DFT results

At the r2SCAN+rVV10 level, BaCaSe2 (R-3m) shows a distance to the next valence band of 0.03 eV.
At the r2SCAN+rVV10 level, Pt(NH3)2Cl2 (P-1) shows a distance to the next valence band of 1.01 eV.
At the r²SCAN level, BaY2Si2O7F2 (P-1) shows a distance to the next valence band of 0.19 eV.
According to r2SCAN+rVV10, Na3La2NdTe6 (C2/m) has a distance to the next valence band of 0.00 eV.
At the r²SCAN level, HgZnS2 (P3m1) shows a distance to the next valence band of 0.00 eV.
At the r2SCAN+rVV10 level, C7H11N3O5 (P21) shows a distance to the next valence band of 0.01 eV.
According to r²SCAN, KTlSc2S4 (P-6m2) has a distance to the next valence band of 0.34 eV.
At the r²SCAN level, NH4KI2 (I41/amd) shows a distance to the next valence band of 0.00 eV.
At the r²SCAN level, Zn2SiO5 (Imm2) shows a distance to the next valence band of 0.86 eV.
According to r²SCAN, ATO-type AlPO4 has a distance to the next valence band of 0.00 eV.
According to r2SCAN+rVV10, Mg3SnBr8 (R-3m) has a distance to the next valence band of 1.54 eV.
At the r2SCAN+rVV10 level, Cd2GeTe4 (I-4) shows a distance to the next valence band of 0.00 eV.
According to r2SCAN+rVV10, Cd(BrO3)2·2H2O (P212121) has a distance to the next valence band of 0.00 eV.
According to r²SCAN, PbHo2S4 (Pnma) has a distance to the next valence band of 0.00 eV.
According to r2SCAN+rVV10, Ga2Te2Se (Cc) has a distance to the next valence band of 0.56 eV.
At the r2SCAN+rVV10 level, C3HI2NS (P21/c) shows a distance to the next valence band of 0.01 eV.